AgInSiSe₄ (space group I4̄)
functional: r2SCAN
volume of the conventional unit cell (Z = 2): 364.8 Å³